HfTi2ZrO8 (Pmmm); SevenNet-l3i5 (machine-learned potential); cell volume (12 atoms) 142.3 Å³